First-principles data

1. Y3Ru2Pt (P4/mmm, tetragonal): PBEsol+DMFT calculated band gap 0.00 eV